{"formula": "monoclinic Pd₂PtSn₄", "sg": "#12", "case": "119Sn Mössbauer spectrum", "xc": "r2SCAN", "⟨δ⟩ relative to CaSnO₃ or SnO₂ [mm/s]": 2.09}
{"formula": "Sn3IrS8", "sg": "C2/m", "case": "119Sn Mössbauer spectrum", "xc": "r²SCAN+rVV10", "⟨δ⟩ relative to CaSnO₃ or SnO₂ [mm/s]": 1.37}
{"formula": "orthorhombic Sr₃Pd₂Sn₉", "sg": "#71", "case": "119Sn Mössbauer spectrum", "xc": "r2SCAN", "⟨δ⟩ relative to CaSnO₃ or SnO₂ [mm/s]": 2.34}
{"formula": "orthorhombic ScVNi₂Sn₂", "sg": "#31", "case": "119Sn Mössbauer spectrum", "xc": "r2SCAN", "⟨δ⟩ relative to CaSnO₃ or SnO₂ [mm/s]": 1.56}